* Al3 Ir1 Y10 [P6_3/mmc]: DFT-r2SCAN number of electrons per f.u. not assigned to any atom 0.88
* Ba8AgAu3 [R-3m]: r2SCAN+rVV10 number of electrons per f.u. not assigned to any atom 0.02
* Cu1 Hf1 La1 [P4/nmm]: DFT-r2SCAN number of electrons per f.u. not assigned to any atom 0.07
* Au4 Rb10 Se1 [R-3m]: DFT-r2SCAN number of electrons per f.u. not assigned to any atom 0.12
* C1 Cu2 La6 [P2_1/c]: DFT-r2SCAN number of electrons per f.u. not assigned to any atom 0.16
* Ba2 In3 Mg9 [C2/c]: DFT-r2SCAN number of electrons per f.u. not assigned to any atom 0.83
* Ca4 Pt1 [I4_1/amd]: DFT-r2SCAN number of electrons per f.u. not assigned to any atom 0.59
* O1 Rh1 Sc3 [Cmcm]: DFT-r2SCAN number of electrons per f.u. not assigned to any atom 0.13
* Ca5 Cu3 [I4/mcm]: DFT-r2SCAN number of electrons per f.u. not assigned to any atom 0.04
* Ag2 C1 La6 [P2_1/c]: DFT-r2SCAN number of electrons per f.u. not assigned to any atom 0.16
* Sr6Sn2N [P-3m1]: DFT-r2SCAN number of electrons per f.u. not assigned to any atom 0.38
* Sc12Ni6Ag [Im-3]: DFT-r2SCAN number of electrons per f.u. not assigned to any atom 0.82
* Y5Sc [Cm]: DFT-r2SCAN number of electrons per f.u. not assigned to any atom 0.48
* C1 Sc2 [P6_3/mmc]: DFT-r2SCAN number of electrons per f.u. not assigned to any atom 0.03
* Sc3 Y1 [Pmmn]: DFT-r2SCAN number of electrons per f.u. not assigned to any atom 0.26
* Mg14MnAl [P-6m2]: DFT-r2SCAN number of electrons per f.u. not assigned to any atom 1.57
* Y10PdAl3 [P63/mmc]: DFT-r2SCAN number of electrons per f.u. not assigned to any atom 0.71
* Ba6 In1 Sn2 [Immm]: DFT-r2SCAN number of electrons per f.u. not assigned to any atom 0.46